Simulation summary

- trigonal ZnHg2SSe2 [P3m1]: DFT (PBEsol) conventional cell volume (12 atoms) 305.2 Å³
- CsSnBr3 [R-3c]: PET-OMAD-S (machine-learned potential) conventional cell volume (hexagonal axes) 1132 Å³, number of formula units Z 6
- rhombohedral copper bromide CuBr3 [R-3m]: hybrid DFT (HSE06) conventional cell volume (hexagonal axes) 328.9 Å³, number of atoms in the cell 12, volume per atom 27.41 Å³
- trigonal zinc cobalt oxide Zn3CoO4 [P3m1]: r2SCAN+U conventional cell volume 189.6 Å³, number of formula units Z 2